EuK$_3$F$_7$ in Cm, #8 by r2SCAN meta-GGA -> avg. Bader vol. (K) 19.5 Å³, avg. Bader vol. (Eu) 13.7 Å³, avg. Bader vol. (F) 16.9 Å³
Ru$_3$LiO$_8$ in P2$_1$/c, #14 by r2SCAN meta-GGA -> avg. Bader vol. (Li) 3.0 Å³, avg. Bader vol. (Ru) 9.9 Å³, avg. Bader vol. (O) 11.7 Å³
LiPTeO$_5$ in P$\bar{1}$, #2 by r2SCAN meta-GGA -> avg. Bader vol. (Li) 3.3 Å³, avg. Bader vol. (P) 2.8 Å³, avg. Bader vol. (Te) 17.2 Å³, avg. Bader vol. (O) 15.4 Å³
PdRh5Te8 in F-43m by r2SCAN meta-GGA -> avg. Bader vol. (Pd) 23.8 Å³, avg. Bader vol. (Rh) 18.9 Å³, avg. Bader vol. (Te) 27.1 Å³
ScAgBaF$_6$ in P$\bar{3}$1c, #163 by r2SCAN meta-GGA -> avg. Bader vol. (Ag) 20.9 Å³, avg. Bader vol. (Ba) 26.9 Å³, avg. Bader vol. (Sc) 8.1 Å³, avg. Bader vol. (F) 17.2 Å³
ZnAg$_2$Y in Cmcm, #63 by r2SCAN meta-GGA -> avg. Bader vol. (Y) 16.8 Å³, avg. Bader vol. (Ag) 23.1 Å³, avg. Bader vol. (Zn) 18.1 Å³
Bi$_5$Y in Cmmm, #65 by r²SCAN+rVV10 -> avg. Bader vol. (Y) 17.9 Å³, avg. Bader vol. (Bi) 33.0 Å³
Ca2Au3Zn6 in P-62m by r2SCAN meta-GGA -> avg. Bader vol. (Ca) 13.9 Å³, avg. Bader vol. (Au) 28.4 Å³, avg. Bader vol. (Zn) 16.4 Å³